According to r2SCAN with HSE06 band edges, interstitial Li in Mg3P2 (space group Ia-3) has a transition level above valence band (+1/0) of 2.20 eV and a transition level below conduction band (+1/0) of 0.04 eV. At the r2SCAN shifted to the HSE06 gap level, Na3Sm2TmS6 (space group C2/m, monoclinic) shows a refractive index at long wavelengths of 2.22, an electronic permittivity of 4.94, a refractive index at 589 nm of 2.33, a birefringence at long wavelengths of 0.120, a birefringence at 589 nm of 0.149 and a Abbe number of 15. According to r²SCAN, the Y10Ge3Sb3(10-11) surface (space group P-62m, hexagonal) (top layer 2 Y, then Ge and, on the other side, top layer Sb, then Y) has a mean surface energy of 1.16 J/m² and a mean tensile surface stress averaged over directions of 1.3 N/m. At the r2SCAN with independent particles and HSE06's gap, where absorption reaches 1 per μm level, LiSrCaMg2ScN4 (space group P21/m, monoclinic) (gap: HSE06, wavelength: 589, thickness: 500) (remark: by direct transitions alone, 0.29 eV above the indirect gap) shows a photon energy at which absorption reaches 1 per μm of 3.68 eV. According to r²SCAN, LiInZrS4 (space group Imma) has an electrons per atom (filled shells, In 5s) of 0.9, a band centre from the valence band top (filled shells, In 5s) of -5.74 eV, an electrons per atom (filled shells, In 5p) of 1.5, an electrons per atom (filled shells, Zr 4d) of 2.4, an electrons per atom (filled shells, S 3p) of 4.8 and a band centre from the valence band top (filled shells, S 3p) of -1.81 eV. At the r²SCAN level, NbV2Ir (space group P42/mmc, tetragonal) shows a field gradient Vzz (Nb) of 13.5 ×10²¹ V/m², a field gradient's asymmetry (Nb) of 0.00, a quadrupole coupling size (Nb) of 104 MHz, a highest NQR line (Nb) of 17.4 MHz and a field gradient Vzz (V) of 1.27 ×10²¹ V/m². According to r2SCAN+rVV10, FrRb3I4 (space group Cmmm, orthorhombic) has a hole mass (along a) of 2.3 m_e, a hole mass (along c) of 2.3 m_e and a hole mass (along b) of 3.8 m_e. According to r²SCAN, Ga2GeO5 (space group Pnnm) has a vibrational free energy (50 K) of 75 meV/atom, a vibrational free energy (100 K) of 74 meV/atom, a vibrational free energy (200 K) of 66 meV/atom, a vibrational free energy (298 K) of 51 meV/atom, a vibrational free energy (600 K) of -28 meV/atom and a vibrational free energy (1000 K) of -187 meV/atom.